Task: estimate the DFT (r2SCAN) result for iridium dissolved at low concentration in hexagonal intermetallic YMg$_2$Cu$_9$ [P6$_3$/mmc, hexagonal] (remark: it replaces Cu).
Answer: heat of solution at saturation 0.10 eV and change of volume 3.2 Å³ per solute atom

Task: estimate the DFT (r2SCAN) result for phosphorus dissolved at low concentration in orthorhombic nickel boride (Ni$_3$B) [Pnma, orthorhombic] (remark: it replaces B).
Answer: heat of solution at saturation 0.30 eV and change of volume 6.6 Å³ per solute atom

Q: What does DFT (r2SCAN) give for aluminum dissolved at low concentration in γ-brass Cu$_9$Ga$_4$ (remark: it replaces Cu)?
A: The heat of solution at saturation is -0.14 eV and the change of volume is 2.5 Å³ per solute atom.

Task: estimate the DFT (r2SCAN) result for bismuth dissolved at low concentration in hexagonal intermetallic SrCo$_2$Al$_9$ [P6/mmm, hexagonal] (remark: it replaces Al).
Answer: heat of solution at saturation 1.48 eV and change of volume 10.1 Å³ per solute atom

Q: What does DFT (r2SCAN) give for tin dissolved at low concentration in cubic vanadium carbide (V$_8$C$_7$) [P4$_3$32, cubic] (remark: it replaces V)?
A: The heat of solution at saturation is 4.87 eV and the change of volume is 6.3 Å³ per solute atom.

Task: estimate the DFT (r2SCAN) result for lanthanum dissolved at low concentration in monoclinic magnesium zirconium nitride (MgZr$_5$N$_6$) [C2/m, monoclinic] (remark: it replaces Mg).
Answer: heat of solution at saturation 1.39 eV and change of volume 14.4 Å³ per solute atom

Task: estimate the DFT (r2SCAN) result for zirconium dissolved at low concentration in boron carbide (B$_{13}$C$_2$) (remark: it replaces B).
Answer: heat of solution at saturation 1.40 eV and change of volume 4.9 Å³ per solute atom

Q: What does DFT (r2SCAN) give for chromium dissolved at low concentration in orthorhombic Mo$_2$C (remark: it replaces Mo)?
A: The heat of solution at saturation is 0.32 eV, the change of volume is -2.2 Å³ per solute atom and the solute moment is 1.9 μB.

Q: What does DFT (r2SCAN) give for silicon dissolved at low concentration in tetragonal intermetallic Fe$_2$MnAl [I4mm, tetragonal] (remark: it replaces Al)?
A: The heat of solution at saturation is 0.26 eV and the change of volume is -3.6 Å³ per solute atom.

Task: estimate the DFT (r2SCAN) result for sulfur dissolved at low concentration in cubic intermetallic MnCu$_7$ [Fm$\bar{3}$m, cubic] (remark: it replaces Mn).
Answer: heat of solution at saturation 2.09 eV and change of volume 0.1 Å³ per solute atom

Task: estimate the DFT (r2SCAN) result for a dilute Ga solute in ScPdGe [P-62m] (remark: it replaces Ge).
Answer: heat of solution at saturation -0.34 eV and change of volume -0.2 Å³ per solute atom

Task: estimate the r2SCAN+rVV10 result for nickel dissolved at low concentration in monoclinic titanium telluride (Ti$_3$Te$_4$) [C2/m, monoclinic] (remark: it replaces Ti).
Answer: heat of solution at saturation 0.88 eV, change of volume -7.4 Å³ per solute atom and solute moment -0.9 μB

Q: What does DFT (r2SCAN) give for a dilute Co solute in CaPdSi [P21/c] (remark: it replaces Pd)?
A: The heat of solution at saturation is 0.63 eV and the change of volume is -0.4 Å³ per solute atom.

Q: What does DFT (r2SCAN) give for dilute $\mathrm{B_{Ge}}$ in orthorhombic molybdenum germanide (MoGe$_2$) [Pnma, orthorhombic]?
A: The heat of solution at saturation is 1.74 eV and the change of volume is -9.4 Å³ per solute atom.

Q: What does DFT (r2SCAN) give for molybdenum dissolved at low concentration in delta-AuSn [P6$_3$/mmc, hexagonal] (remark: it replaces Au)?
A: The heat of solution at saturation is 1.26 eV, the change of volume is -4.7 Å³ per solute atom and the solute moment is 1.3 μB.

Task: estimate the DFT (r2SCAN) result for scandium dissolved at low concentration in tetragonal intermetallic CoCu$_2$Al$_7$ [P4/mnc, tetragonal] (remark: it replaces Al).
Answer: heat of solution at saturation 1.19 eV and change of volume 7.0 Å³ per solute atom

Task: estimate the DFT (r2SCAN) result for a dilute Cu solute in Nb4Ni2N [Fd-3m] (remark: it replaces Ni).
Answer: heat of solution at saturation -0.19 eV and change of volume 0.8 Å³ per solute atom